Calculated properties

r2SCAN meta-GGA gives CaMgGe₂ in Pnma a CIELAB lightness L* of 73, an a* value of -3, a CIELAB yellow-blue coordinate b* of -4 and a colour coordinate C* (CIELAB) of 5.